First-principles data

ScHfTi [P-6m2] (start: r²SCAN) was studied in G0W0@r²SCAN, where its inelastic lifetime τ of 2 eV electrons in the G0W0 approximation equals 4.3 fs, its hot-electron inelastic mean free path at 2 eV calculated with G0W0 equals 0.7 nm, its G0W0 hole lifetime at 2 eV equals 2.0 fs, its G0W0 hole inelastic mean free path at 2 eV equals 0.7 nm and its hot-electron inelastic mean free path at 5 eV calculated with G0W0 equals 0.2 nm.